DFT results

[PBEsol] monoclinic Mg2NiN2 in C2/m: cell volume V = 234.8 Å³, number of atoms in the cell = 20
[r2SCAN+SOC] tetragonal ZrNbRu2 in P4/mmm: cell volume V (4 atoms) = 66.03 Å³
[r2SCAN+rVV10] double perovskite Cs2LiLuCl6: cell volume V = 1094 Å³, number of atoms in the cell = 40
[r2SCAN] rhombohedral BaNi2Si in R3m: cell volume V (hexagonal axes) = 242.3 Å³, number of atoms in the cell = 12, volume per atom = 20.19 Å³
[r2SCAN] monoclinic SmAcBe2O5 in P2_1/c: cell volume V = 415.8 Å³, number of atoms in the cell = 36, volume per atom = 11.55 Å³
[r2SCAN] monoclinic BaYGe2 in P2_1/c: cell volume V = 451.5 Å³, number of atoms in the cell = 16
[r2SCAN] cementite (Fe3C): cell volume V (16 atoms) = 153.6 Å³
[PBEsol] monoclinic Cs2WO2S2 in C2/c: cell volume V (28 atoms) = 795.2 Å³, volume per atom = 28.40 Å³
[r2SCAN+D3(BJ)] triclinic C4Br4S3 in P-1: cell volume V = 502.9 Å³, number of formula units Z = 2
[MACE-MPA-0 (machine-learned potential)] monoclinic BeZnTe2 in Cm: cell volume V = 420.0 Å³, number of atoms in the cell = 16
[r2SCAN] Sr21B6N20 in P1: cell volume V (Z = 1) = 860.6 Å³
[PET-OMat-S (machine-learned potential)] IrRuRh4Ni2Al8 in Imm2: cell volume V (Z = 2) = 423.0 Å³